DFT results

Within r2SCAN+rVV10, C15H14CuIN6O2 (P-1) is found to have a conduction-band effective mass 12° off the bc-plane normal of 5.1 m_0, an effective mass m_n* for electrons 14° away from [011] of 12 m_0 and an effective mass m_n* for electrons 10° away from [01−1] of 28 m_0. Within DFT (r2SCAN), KLiBeCl4 (P2_1/m) is found to have an electron m* at 8° relative to the a–b plane normal of 0.45 m_0, a m_e*[010] of 0.47 m_0 and an effective mass of electrons at an angle of 8° to the crystallographic a axis of 0.48 m_0. Within DFT (r2SCAN), Rb2SiH2F4 (C2/m) is found to have a m_e*[010] of 0.95 m_0, a conduction-band effective mass 8° off the bc-plane normal of 0.96 m_0 and an electron effective mass m_e* at 8° from c of 2.8 m_0. Within r2SCAN+U, CeZnB5O10 (P2_1/c) is found to have a m_e*[010] of 14 m_0. Within DFT (r2SCAN), Cu10Hg3Zn2Sn5S20 (C2) is found to have a conduction-band effective mass 28° off the bc-plane normal of 0.061 m_0, a m_e*[010] of 0.075 m_0 and an effective mass m_n* for electrons 2° away from [10−1] of 0.078 m_0. Within r2SCAN+rVV10, C9H12N2O5 (P21) is found to have a m_e*[010] of 1.9 m_0 and an electron m* (∥ a) of 4.8 m_0. C28H28CoN2O12 (P-1) was studied in r2SCAN+rVV10, where its effective mass m_n* for electrons 10° away from [110] equals 4.6 m_0, its effective mass m_n* for electrons 9° away from [1−10] equals 19 m_0 and its electron m* at 8° relative to the a–b plane normal equals 32 m_0. RhPTe (P2_1/c) was studied in DFT (r2SCAN), where its m_e*[010] equals 0.47 m_0, its effective mass of electrons at an angle of 5° to the crystallographic a axis equals 0.63 m_0 and its electron m* at 5° relative to the a–b plane normal equals 0.90 m_0. Within r2SCAN+rVV10, Ba3Se2Br2 (C2/m) is found to have a m_e*[010] of 0.38 m_0, an effective mass of electrons at an angle of 7° to the crystallographic a axis of 0.61 m_0 and an electron m* at 7° relative to the a–b plane normal of 5.2 m_0. Within r2SCAN+rVV10, AuIn5Te8 (P-42m) is found to have an electron effective mass in the ab plane of 0.10 m_0 and a m_e* along c of 0.15 m_0. K2SrHgF8 (P2/m) was studied in DFT (r2SCAN), where its m_e*[010] equals 11 m_0, its electron effective mass m_e* at 15° from c equals 11 m_0 and its conduction-band effective mass 15° off the bc-plane normal equals 35 m_0. Na2HAsO4 (P21) was studied in DFT (r2SCAN), where its effective mass m_n* for electrons 3° away from [101] equals 0.46 m_0, its m_e*[010] equals 0.51 m_0 and its effective mass m_n* for electrons 3° away from [10−1] equals 0.52 m_0. K2MnSe2 (Ibam) was studied in r2SCAN+rVV10, where its electron m* (∥ a) equals 0.39 m_0, its m_e* along c equals 0.43 m_0 and its m_e*[010] equals 0.46 m_0. Within r2SCAN+rVV10, Sr2GeSb2 (P21/c) is found to have an electron effective mass m_e* at 9° from c of 0.21 m_0, a m_e*[010] of 0.64 m_0 and a conduction-band effective mass 9° off the bc-plane normal of 1.3 m_0. Within r2SCAN+rVV10, AgCrTe2 (R3m) is found to have an electron effective mass in the ab plane of 0.89 m_0 and a m_e* along c of 3.9 m_0. Sr3CuMnO6 (C2/c) was studied in r2SCAN+U, where its m_e* along c equals 5.5 m_0 and its effective mass of electrons normal to the (100) plane equals 12 m_0. Within r2SCAN+U, Tl2InUI6 (R3) is found to have an electron effective mass in the ab plane of 1.6 m_0 and a m_e* along c of 0.99 m_0. Within r2SCAN+U, NaNi2H3S2O10 (C2/m) is found to have an effective mass of electrons at an angle of 6° to the crystallographic a axis of 8.8 m_0, a m_e*[010] of 13 m_0 and an electron m* at 6° relative to the a–b plane normal of 46 m_0. FeAlO3 (Pnma) was studied in r2SCAN+U, where its m_e*[010] equals 3.4 m_0 and its m_e* along c equals 35 m_0. C2H8N2S2Zn2 (Pbca) was studied in r2SCAN+rVV10, where its electron m* (∥ a) equals 0.32 m_0, its m_e* along c equals 0.38 m_0 and its m_e*[010] equals 0.95 m_0. Li4YOsO6 (C2) was studied in DFT (r2SCAN), where its effective mass of electrons at an angle of 2° to the crystallographic a axis equals 3.4 m_0, its m_e*[010] equals 27 m_0 and its electron m* at 2° relative to the a–b plane normal equals 37 m_0. NOCl (P21/c) was studied in r2SCAN+rVV10, where its electron effective mass m_e* at 6° from c equals 2.5 m_0, its m_e*[010] equals 4.3 m_0 and its conduction-band effective mass 6° off the bc-plane normal equals 6.8 m_0. CaSeO4 (Cmcm) was studied in DFT (r2SCAN), where its m_e* along c equals 0.58 m_0, its m_e*[010] equals 0.59 m_0 and its electron m* (∥ a) equals 0.68 m_0. CdTe (I4/m) was studied in r2SCAN+rVV10, where its electron effective mass in the ab plane equals 0.16 m_0 and its m_e* along c equals 0.17 m_0. Experimentally, CdTe (F-43m) has an electron mass of 0.11 m_e (density-of-states). Experimentally, CdTe (zincblende, F-43m) has an electron mass of 0.096 m_e (298 K).